We ran r²SCAN on Ba4In2O (P2_1/m) and found that its mean Bader atomic volume of barium is 36.3 Å³, its mean Bader atomic volume of indium is 61.5 Å³ and its mean Bader atomic volume of oxygen is 18.7 Å³. When V9Mn2 (C2/m) is calculated with r²SCAN, the theoretical band gap Eg is 0.00 eV. We ran r²SCAN on B2CS (I-42d) (remark: signs depend on the cell's orientation) and found that its EO coefficient r63 is -0.22 pm/V and its EO coefficient r41 is -0.12 pm/V. When Cu3Ag (C2/m) is calculated with r²SCAN, the unscreened plasma frequency is 8.30 eV, the RMS Fermi velocity is 11.1 ×10⁵ m/s, the λ × ρ0 is 8.12 ×10⁻¹⁶ Ω m², the lowest plasma frequency ωp is 8.23 eV, the largest principal plasma frequency is 8.42 eV and the ρ0λ along the best axis is 7.99 ×10⁻¹⁶ Ω m². We ran r2SCAN+rVV10 on Pm-3m TbMg(110) on P4mm PbTiO3(100) (remark: this method failed a lab check: work of separation) and found that its work of interfacial separation is 2.58 J/m2. When GaSb/AlSb on InAs(001) is calculated with HSE06 with spin–orbit coupling, the CBO (AlSb − GaSb) is 0.361 eV, the VBO (GaSb − AlSb) is 0.449 eV, the theoretical bandgap of GaSb is 0.610 eV and the theoretical bandgap of AlSb is 1.419 eV. When the interface of GaSb with AlSb is measured, the conduction band offset is 0.5 eV (AlSb's edge is the higher, superlattice) and the valence band offset is 0.4 eV (GaSb's edge is the higher, superlattice). We ran r2SCAN+rVV10 on ScWAs3 (Cm) and found that its ρ_calc is 8.19 g/cm3, its formation energy with respect to competing phases is 89 meV per atom, its cohesive energy per atom is 4.97 eV atom⁻¹ and its N(EF) is 0.35 per eV per atom. When Bi(SO4)F (C2/m) is calculated with r²SCAN, the first-neighbor distance r(S–O) is 1.45 Å and the first-neighbor distance r(Bi–F) is 2.20 Å.